Q: What does r2SCAN give for W-Ni-P-B metallic glass (30 at.% Ni, 20 at.% P and 10 at.% B, balance W) (remark: a learned potential made the glass; this method failed its lab check)?
A: The total thermal conductivity (100 K) is 1.63 W/(m K), the total thermal conductivity (150 K) is 2.31 W/(m K), the total thermal conductivity (200 K) is 2.95 W/(m K), the total thermal conductivity (250 K) is 3.60 W/(m K), the total thermal conductivity (400 K) is 5.55 W/(m K) and the total thermal conductivity (500 K) is 6.87 W/(m K).

Q: What does r2SCAN give for Ni<sub>0.34</sub>Zr<sub>0.25</sub>Ti<sub>0.24</sub>P<sub>0.17</sub> metallic glass (remark: a learned potential made the glass; this method failed its lab check)?
A: The total thermal conductivity (600 K) is 7.76 W/(m K).

Q: What does r2SCAN give for W<sub>0.4</sub>Ni<sub>0.25</sub>P<sub>0.25</sub>B<sub>0.1</sub> metallic glass (remark: a learned potential made the glass; this method failed its lab check)?
A: The total thermal conductivity (100 K) is 1.54 W/(m K), the total thermal conductivity (150 K) is 2.17 W/(m K), the total thermal conductivity (200 K) is 2.78 W/(m K), the total thermal conductivity (250 K) is 3.38 W/(m K), the total thermal conductivity (400 K) is 5.21 W/(m K) and the total thermal conductivity (500 K) is 6.46 W/(m K).

Task: estimate the r2SCAN result for amorphous Zr50Si31Al19 (remark: a learned potential made the glass; this method failed its lab check).
Answer: total thermal conductivity (100 K) 1.44 W/(m K), total thermal conductivity (150 K) 2.04 W/(m K), total thermal conductivity (200 K) 2.61 W/(m K), total thermal conductivity (250 K) 3.17 W/(m K), total thermal conductivity (400 K) 4.85 W/(m K) and total thermal conductivity (500 K) 5.99 W/(m K)